{"formula": "Ga2Al2Sb3As", "sg": "Amm2", "xc": "PET-OMat-S (machine-learned potential)", "unit cell volume (32 atoms) [Å³]": 909.5}
{"formula": "hexagonal Sn₃Pd₂RhLu₃", "sg": "P6̄2m", "xc": "DFT-r2SCAN", "unit cell volume [Å³]": 184.2, "number of formula units Z": 1}
{"formula": "hexagonal In₃Ni₂Sr", "sg": "P6/mmm", "xc": "BLYP", "volume of the unit cell [Å³]": 138.4, "number of formula units Z": 1}
{"formula": "Li2HfF6", "sg": "P-31m", "xc": "DFT-r2SCAN", "unit cell volume [Å³]": 97.74, "number of atoms in the cell": 9}
{"formula": "rhombohedral Ti₂W₃Ta₂", "sg": "R3̄m", "xc": "DFT-PBEsol", "cell volume V (hexagonal axes, 21 atoms) [Å³]": 339.4}
{"formula": "CuAu-ordered Ga₂PAs", "sg": "P4̄m2", "xc": "GFN1-xTB (tight binding)", "cell volume [Å³]": 92.64, "number of atoms in the cell": 4}
{"formula": "tetragonal Al₃Zn₂Ni₅", "sg": "P4/mmm", "xc": "DFT (LDA)", "unit cell volume [Å³]": 112.1, "number of formula units Z": 1}
{"formula": "trigonal Ga₆As₅Sb", "sg": "P3m1", "xc": "GFN1-xTB (tight binding)", "cell volume (Z = 1) [Å³]": 298.9}
{"formula": "orthorhombic SnPb₂S₃", "sg": "Immm", "xc": "SevenNet-l3i5 (machine-learned potential)", "unit cell volume (Z = 2) [Å³]": 316.5}
{"formula": "Ga3PAs2", "sg": "Cc", "xc": "GFN1-xTB (tight binding)", "unit cell volume [Å³]": 563.3, "number of atoms in the cell": 24}
{"formula": "tetragonal Ni₄Mg₃Sc", "sg": "P4/mmm", "xc": "DFT-r2SCAN", "unit-cell volume [Å³]": 114.2, "number of atoms in the cell": 8}
{"formula": "orthorhombic Nb₂CaKO₆", "sg": "Cmmm", "xc": "DFT-PBEsol", "unit cell volume [Å³]": 249.2, "number of formula units Z": 2}
{"formula": "diamond cubic Si", "sg": "Fd-3m", "xc": "GFN1-xTB (tight binding)", "unit-cell volume [Å³]": 175.9, "number of atoms in the cell": 8, "volume per atom [Å³]": 21.98}
{"formula": "orthorhombic Lu₂RbF₇", "sg": "Cmmm", "xc": "DFT-r2SCAN", "unit cell volume [Å³]": 298.8, "number of formula units Z": 2}
{"formula": "orthorhombic Pb₂U", "sg": "Cmmm", "xc": "DFT-PBEsol", "cell volume [Å³]": 315.8, "number of formula units Z": 4, "volume per atom [Å³]": 26.32}
{"formula": "monoclinic Ga₄InAlP₄Sb₂", "sg": "C2", "xc": "B3LYP", "unit cell volume [Å³]": 597.0, "number of atoms in the cell": 24, "volume per atom [Å³]": 24.88}